Experimental results

According to lab measurements, Hf8Nb33Ta34Ti11Zr14 (Im-3m) has a Sommerfeld coefficient of 9.9 ×10⁻⁴ k_B/K per atom.